Simulation summary

Within r2SCAN+rVV10 shifted to the HSE06 gap, C44H32 in P-1, #2 is found to have a calculated onset above band gap of 0.02 eV, a direct absorption at 589 nm of 13 per μm and an efficiency of an ideal solar cell 0.5 μm thick by direct absorption of 30.8 %.
Within r2SCAN+U shifted to the HSE06 gap, MoTi2Sr3O9 in C2/m, #12 is found to have a calculated onset above band gap of 1.42 eV, an onset of direct absorption at 10 per μm of 2.17 eV, a direct absorption at 589 nm of 2.5 per μm and an efficiency of an ideal solar cell 0.5 μm thick by direct absorption of 6.1 %.
Within r2SCAN shifted to the HSE06 gap, Ag8TiS6 in Pmn21 is found to have a calculated onset above band gap of 0.07 eV, an onset of direct absorption at 10 per μm of 2.30 eV, a direct absorption at 589 nm of 4.1 per μm and an efficiency of an ideal solar cell 0.5 μm thick by direct absorption of 26.2 %.
Within r2SCAN shifted to the HSE06 gap, Sr2GaIrO6 in P21/c is found to have a calculated onset above band gap of 0.13 eV, an onset of direct absorption at 10 per μm of 1.58 eV, a direct absorption at 589 nm of 30 per μm and an efficiency of an ideal solar cell 0.5 μm thick by direct absorption of 27.6 %.
OsLi5O5 in C2/m, #12 was studied in r2SCAN shifted to the HSE06 gap, where its calculated onset above band gap equals 0.02 eV, its onset of direct absorption at 10 per μm equals 2.84 eV, its direct absorption at 589 nm equals 0.00 per μm and its efficiency of an ideal solar cell 0.5 μm thick by direct absorption equals 7.9 %.
Within r2SCAN shifted to the HSE06 gap+SOC, BiLiI4 in P2/m, #10 is found to have a calculated onset above band gap of 0.16 eV, an onset of direct absorption at 10 per μm of 2.14 eV, a direct absorption at 589 nm of 8.7 per μm and an efficiency of an ideal solar cell 0.5 μm thick by direct absorption of 24.1 %.
Within r2SCAN+rVV10 shifted to the HSE06 gap, IrPdSe6 in P-1, #2 is found to have a calculated onset above band gap of 0.23 eV, an onset of direct absorption at 10 per μm of 1.06 eV, a direct absorption at 589 nm of 11 per μm and an efficiency of an ideal solar cell 0.5 μm thick by direct absorption of 22.0 %.
AgPmSrS3 in P21/m, #11 was studied in r2SCAN shifted to the HSE06 gap (remark: 4f levels left out), where its calculated onset above band gap equals 0.82 eV, its onset of direct absorption at 10 per μm equals 3.61 eV, its direct absorption at 589 nm equals 0.0094 per μm and its efficiency of an ideal solar cell 0.5 μm thick by direct absorption equals 7.8 %.
KPdPSe4 in I4/mcm was studied in r2SCAN+rVV10 shifted to the HSE06 gap, where its calculated onset above band gap equals 0.78 eV, its onset of direct absorption at 10 per μm equals 2.93 eV, its direct absorption at 589 nm equals 0.00 per μm and its efficiency of an ideal solar cell 0.5 μm thick by direct absorption equals 6.1 %.
Within r2SCAN+rVV10 shifted to the HSE06 gap, ZrAgCl6 in C2/m, #12 is found to have a calculated onset above band gap of 0.06 eV, an onset of direct absorption at 10 per μm of 1.65 eV, a direct absorption at 589 nm of 4.1 per μm and an efficiency of an ideal solar cell 0.5 μm thick by direct absorption of 26.0 %.
Within r2SCAN+rVV10 shifted to the HSE06 gap, SnTl4S4 in P21/c, #14 is found to have a calculated onset above band gap of 0.17 eV, an onset of direct absorption at 10 per μm of 2.51 eV, a direct absorption at 589 nm of 0.00 per μm and an efficiency of an ideal solar cell 0.5 μm thick by direct absorption of 15.2 %.
RbKVSe2S in C2/m was studied in r2SCAN+rVV10 shifted to the HSE06 gap, where its calculated onset above band gap equals 0.19 eV, its onset of direct absorption at 10 per μm equals 3.01 eV, its direct absorption at 589 nm equals 0.00 per μm and its efficiency of an ideal solar cell 0.5 μm thick by direct absorption equals 14.6 %.
Within r2SCAN shifted to the HSE06 gap, Bi6AmO12 in R-3 is found to have a calculated onset above band gap of 0.20 eV, an onset of direct absorption at 10 per μm of 1.23 eV and an efficiency of an ideal solar cell 0.5 μm thick by direct absorption of 25.6 %.
Within r2SCAN+rVV10 shifted to the HSE06 gap, Ta4S9Br8 in I4mm, #107 is found to have a calculated onset above band gap of 0.06 eV, an onset of direct absorption at 10 per μm of 1.87 eV, a direct absorption at 589 nm of 7.1 per μm and an efficiency of an ideal solar cell 0.5 μm thick by direct absorption of 22.2 %.
Within r2SCAN+U shifted to the HSE06 gap, SrCaMn2O6 in Cmmm is found to have a calculated onset above band gap of 0.40 eV, an onset of direct absorption at 10 per μm of 2.56 eV, a direct absorption at 589 nm of 0.00 per μm and an efficiency of an ideal solar cell 0.5 μm thick by direct absorption of 11.8 %.
Within r2SCAN shifted to the HSE06 gap, CrTlGeS3 in P21/m, #11 is found to have a calculated onset above band gap of 0.48 eV, an onset of direct absorption at 10 per μm of 2.06 eV, a direct absorption at 589 nm of 12 per μm and an efficiency of an ideal solar cell 0.5 μm thick by direct absorption of 14.2 %.
ZrYNaS4 in P2/m, #10 was studied in r2SCAN shifted to the HSE06 gap, where its calculated onset above band gap equals 1.02 eV, its onset of direct absorption at 10 per μm equals 3.19 eV, its direct absorption at 589 nm equals 0.20 per μm and its efficiency of an ideal solar cell 0.5 μm thick by direct absorption equals 10.6 %.
Within r2SCAN+rVV10 shifted to the HSE06 gap, Pa2TlNa3Se6 in C2/m, #12 is found to have a calculated onset above band gap of 0.47 eV, an onset of direct absorption at 10 per μm of 3.52 eV, a direct absorption at 589 nm of 1.8 per μm and an efficiency of an ideal solar cell 0.5 μm thick by direct absorption of 14.9 %.
Within r2SCAN+rVV10 shifted to the HSE06 gap, CsRbGeSe2S in C2/m is found to have a calculated onset above band gap of 0.35 eV, an onset of direct absorption at 10 per μm of 3.61 eV, a direct absorption at 589 nm of 0.00 per μm and an efficiency of an ideal solar cell 0.5 μm thick by direct absorption of 4.7 %.
Within r2SCAN+U shifted to the HSE06 gap, Mn4CrO8 in C2/m is found to have a calculated onset above band gap of 0.16 eV, an onset of direct absorption at 10 per μm of 2.51 eV, a direct absorption at 589 nm of 0.00 per μm and an efficiency of an ideal solar cell 0.5 μm thick by direct absorption of 12.3 %.
Within r2SCAN+U shifted to the HSE06 gap, CsMn4O8 in C2/m is found to have a calculated onset above band gap of 0.71 eV, a direct absorption at 589 nm of 0.00 per μm and an efficiency of an ideal solar cell 0.5 μm thick by direct absorption of 8.6 %.
Within r2SCAN+U shifted to the HSE06 gap, VTiAc2O6 in P21/c, #14 is found to have a calculated onset above band gap of 0.30 eV, an onset of direct absorption at 10 per μm of 1.95 eV, a direct absorption at 589 nm of 56 per μm and an efficiency of an ideal solar cell 0.5 μm thick by direct absorption of 18.3 %.
SrFrAs in P4/nmm, #129 was studied in r2SCAN+rVV10 shifted to the HSE06 gap, where its calculated onset above band gap equals 0.63 eV, its onset of direct absorption at 10 per μm equals 2.36 eV, its direct absorption at 589 nm equals 3.7 per μm and its efficiency of an ideal solar cell 0.5 μm thick by direct absorption equals 14.3 %.
Within r2SCAN+rVV10 shifted to the HSE06 gap, UTl3Ge2Se6 in C2/m, #12 is found to have a calculated onset above band gap of 0.13 eV, an onset of direct absorption at 10 per μm of 1.88 eV, a direct absorption at 589 nm of 11 per μm and an efficiency of an ideal solar cell 0.5 μm thick by direct absorption of 27.1 %.